Calculated properties

Q: What does G0W0+BSE give for Xe (Im-3m, #229) (under 0.5 GPa pressure)?
A: The extinction coefficient at 193 nm is 0.000.